Calculated properties

crystal & space group & method & result \\
\hline
Li3WF7 & R3m, rhombohedral & r²SCAN+U & magnetisation 0.18 T \\
InVBr4 & C2/m, monoclinic & r²SCAN+U+rVV10 & magnetisation 0.14 T; spin polarisation at Fermi level 14 % \\